First-principles data

1. ordered Ga0.8Al0.2P0.8As0.2 (I-4m2): DFT-HSE06 unit cell volume 418.2 Å³, number of atoms in the cell 20
2. Pd2 Si3 Ti3 (Cmcm): DFT-r2SCAN volume of the conventional unit cell (Z = 4) 479.4 Å³, volume per atom 14.98 Å³
3. Au5 In1 (P4/mmm): PET-OMAD-S (machine-learned potential) cell volume V 106.9 Å³, number of formula units Z 1, volume per atom 17.81 Å³
4. ordered Rb0.5Na0.5LiS (P4mm): PET-OMat-S (machine-learned potential) volume of the unit cell 134.1 Å³, number of atoms in the cell 6
5. Na2HgSnSe4 (I-4): rev-vdW-DF2 volume of the conventional unit cell (Z = 2) 504.3 Å³
6. ZrVAs (I4/mmm): r2SCAN+rVV10 conventional cell volume 198.1 Å³, number of atoms in the cell 12, volume per atom 16.51 Å³
7. Al2 Fe9 Ga1 (P-3m1): DFT-r2SCAN volume of the unit cell 145.0 Å³, number of formula units Z 1
8. Al4 Ga1 In1 N6 (P3m1): DFT (LDA) volume of the conventional unit cell 134.1 Å³, number of formula units Z 1
9. ScHf3N4 (Pm-3m): MACE-MPA-0 (machine-learned potential) unit-cell volume 92.44 Å³, number of formula units Z 1, volume per atom 11.55 Å³
10. Bi2 Rb1 (Fd-3m): WC cell volume 868.7 Å³, number of formula units Z 8
11. strontium metasilicate (Pna21): MACE-MPA-0 (machine-learned potential) unit cell volume 352.1 Å³, number of atoms in the cell 20, volume per atom 17.60 Å³
12. Li1 Sc1 Te2 (Imm2): DFT-PBEsol unit cell volume (16 atoms) 395.5 Å³
13. Ag1 Sb1 Sn1 (I4mm): BEEF-vdW unit cell volume (6 atoms) 151.1 Å³, volume per atom 25.19 Å³
14. MgCd4Se4S (P1): DFT-HSE06 unit cell volume (10 atoms) 276.8 Å³
15. C6 F1 I2 N3 O6 (C2): rVV10 unit cell volume (36 atoms) 571.4 Å³
16. Ge2 S2 Sc2 Te3 (R3m): r2SCAN+rVV10 cell volume V (hexagonal axes) 680.4 Å³, number of atoms in the cell 27
17. ordered Sc0.5Al0.5N (P4/mmm): PET-MAD-S 1.6 (machine-learned potential) conventional cell volume (4 atoms) 39.81 Å³
18. O1 Sc3 Y1 (P21/c): DFT-r2SCAN conventional cell volume 414.0 Å³, number of formula units Z 4
19. NbIr4Al5 (P4/mmm): DFT-PBEsol conventional cell volume 139.5 Å³, number of formula units Z 1
20. Cu1 P2 Pd1 (P-3m1): DFT-HSE06 unit cell volume 59.93 Å³, number of formula units Z 1
21. Li2HgOCl2 (Cmc21): r2SCAN+rVV10 volume of the conventional unit cell (24 atoms) 448.8 Å³
22. Mo3ReS8 (P-6m2): GFN1-xTB (tight binding) (remark: doubtful: it relaxed to a cell whose proportions differ from the given one's by over 8%) unit cell volume 213.0 Å³, number of atoms in the cell 12
23. Ge1 Si7 Ta1 W3 (Cm): PET-OMAD-S (machine-learned potential) conventional cell volume 331.4 Å³, number of formula units Z 2
24. O20 P5 Rb3 Ti3 (Pca21): rVV10 cell volume V 1751 Å³, number of formula units Z 4